Q: What does r2SCAN meta-GGA give for a (201̄)-oriented surface of Mg₈IrAu₂ (C2/m) (Mg-terminated, with Au beneath)?
A: The surface energy is 0.86 J/m².

Task: estimate the r2SCAN meta-GGA result for the (001) surface of Ti5VC3 (C2/m).
Answer: surface energy 2.01 J/m²